formula	space group	theory	remark	result
C12H12O4	C2/m	rVV10	-	cell volume 476.9 Å³; number of formula units Z 2
Sn6PbGeSi4	C222	GGA-PBEsol	doubtful: it relaxed to a cell whose proportions differ from the given one's by over 8%	cell volume (24 atoms) 690.9 Å³
Pb2AlNbO6	Fm-3m	HSE06 hybrid DFT	-	cell volume (Z = 4) 479.4 Å³
CuLaSe2	Pmma	r2SCAN meta-GGA	-	cell volume 220.7 Å³; number of atoms in the cell 8; volume per atom 27.59 Å³